Computed values

Rb3MoF7 (space group Cm, monoclinic) was studied in r²SCAN+U, where its Mo local moment equals 1.18 Bohr magnetons.
Ir5Zn (space group P4/mmm, tetragonal) was studied in DFT-r2SCAN, where its absorption cross section per unit volume of a small sphere in water from 400 to 700 nm equals 9.0 μm²/μm³ and its absorption cross section per unit volume of a small sphere in water from 700 to 1350 nm equals 2.4 μm²/μm³.
zincochromite (zinc chromite) was studied in a test of r²SCAN's magnetic order (no splitting calculated) (remark: not an altermagnet), where its average altermagnetic spin splitting (HSE06) equals 0.000 eV.
Within DFT-PBEsol, ordered Sn0.5Ge1.5C (space group P3m1, trigonal) (at 2.5 GPa) is found to have a lowest optical-branch frequency at the BZ center (negative for an imaginary mode) of 63.35 1/cm.
The Zr–O complex (Zr_Si–O_i) in low quartz (silicon dioxide) was studied in DFT-HSE06, where its (−2/−1) level relative to the valence band maximum equals 4.26 eV and its (−2/−1) level's depth below the conduction band minimum equals 3.52 eV.
Within r²SCAN+U+rVV10, beta-titanium tribromide (space group P63/mcm, hexagonal) is found to have a mean-field ordering temperature of 640 K, a Weiss temperature of -700 K, an energy width of the spin-wave spectrum of 315 meV and a maximum magnon velocity of 150 km/s.
Within r²SCAN+rVV10, BiSnSe (space group P3m1, trigonal) is found to have a shortest Sn–Se distance of 2.84 Å and a shortest Bi–Bi bond length of 3.03 Å.
KMgInCl4 (space group P21/m) was studied in r²SCAN+rVV10, where its energy above the convex hull equals 87 meV/atom, its cohesion energy equals 3.36 eV per atom and its density ρ equals 2.63 g/cc.